First-principles data

crystal  space group  method  result
rhombohedral BaPtH6  No. 166  r2SCAN  cell volume (hexagonal axes, 24 atoms) 286.6 Å³; volume per atom 11.94 Å³
orthorhombic CaNiGe  No. 62  PBE  cell volume (Z = 4) 219.0 Å³
tetragonal ZrTaNb2Ge2  No. 99  PBEsol  cell volume (Z = 1) 104.4 Å³
hexagonal Zr2WN4  No. 176  r2SCAN  cell volume (42 atoms) 512.8 Å³
monoclinic Li2CoGeO4  No. 10  SevenNet-0 (machine-learned potential)  cell volume (Z = 1) 73.75 Å³; volume per atom 9.218 Å³
monoclinic NbO2  No. 14  r2SCAN  cell volume 140.6 Å³; number of formula units Z 4; volume per atom 11.72 Å³
monoclinic K2SnS2  No. 14  r2SCAN+rVV10  cell volume 621.8 Å³; number of atoms in the cell 20
InGaSbAs  R3m  PBE  cell volume (hexagonal axes) 361.2 Å³; number of formula units Z 3
tetragonal WMo2N2  No. 139  PBE  cell volume (Z = 2) 113.4 Å³; volume per atom 11.34 Å³
trigonal Pd6BC  No. 149  PBEsol  cell volume (8 atoms) 103.0 Å³
tetragonal CuN3  No. 141  r2SCAN+rVV10  cell volume 357.4 Å³; number of formula units Z 8
trigonal NaI7O18  No. 143  r2SCAN+rVV10  cell volume 386.6 Å³; number of atoms in the cell 26